First-principles data

the study of a defect in DD-RSH-CAM (with r2SCAN's lattice and size correction) gives a phosphorus substitutional on selenium in tetragonal ordered Mg₀.₂₅Zn₀.₇₅Se (I-42m, #121) a DD-RSH-CAM donor ionization energy of 2.59 eV, a defect acceptor ionization energy EA − EV from DD-RSH-CAM of 1.16 eV and a DD-RSH-CAM energy separation between the deepest defect level and the nearer of the VBM and CBM of 1.16 eV.
r2SCAN predicts that monoclinic BiCd₄O(BO₃)₃ (Cm, #8) has a mean Bader charge on bismuth atoms of 2.01 e, a mean Bader charge on cadmium atoms of 1.37 e, a mean Bader charge on boron atoms of 2.40 e and a mean Bader charge on oxygen atoms of -1.47 e.
r2SCAN+U+rVV10 gives monoclinic MnFeCl₅ (C2/c, #15) a Vzz(Mn) of -4.35 ×10²¹ V/m², an asymmetry parameter of the electric field gradient at Mn of 0.24, an absolute value of eQV_zz/h at the manganese nucleus of 34.7 MHz, a highest NQR transition frequency for Mn of 10.3 MHz, a Vzz(Fe) of 1.89 ×10²¹ V/m² and an asymmetry parameter of the electric field gradient at Fe of 0.58.
r2SCAN predicts that orthorhombic SrIr₂Al₃ (Cmcm, #63) has a spectral reflectance R(λ) at 450 nm of 42 %, a spectral reflectance R(λ) at 550 nm of 45 %, a spectral reflectance R(λ) at 633 nm of 56 % and a spectral reflectance R(λ) at 650 nm of 59 %.
r2SCAN+U gives triclinic SrV(BO₃)₂ (P-1, #2) an absolute value of eQV_zz/h at the vanadium nucleus of 8.71 MHz, a highest NQR transition frequency for V of 1.85 MHz, a Vzz(B) of 2.73 ×10²¹ V/m², an asymmetry parameter of the electric field gradient at B of 0.19, an absolute value of eQV_zz/h at the boron nucleus of 2.68 MHz and a highest NQR transition frequency for B of 1.35 MHz.
HSE06 predicts that triclinic PbInTiI₆ (P1, #1) has a computed band gap Eg of 2.0 eV.
r2SCAN gives tetragonal BaAg₆Se₄ (I4/mmm, #139) a N_4d(EF) of Ag in states/(eV·Ag atom) of 0.005, a N_5d(EF) of Ba in states/(eV·Ba atom) of 0.001 and a N_4p(EF) of Se in states/(eV·Se atom) of 0.020.
r2SCAN predicts that Sc6VBi2 (P-62m) has a d ln M/d ln V of 1.12 and a modulus of hydrostatic compression of 65.5 GPa.